We ran r²SCAN on ZnMg3SeTe2S (space group Pm) and found that its static εr is 8.0.